Calculated properties

PBEsol run on TiWO5 (titanium tungsten oxide) (I4mm) finished: unit cell volume (Z = 2) = 243.4 Å³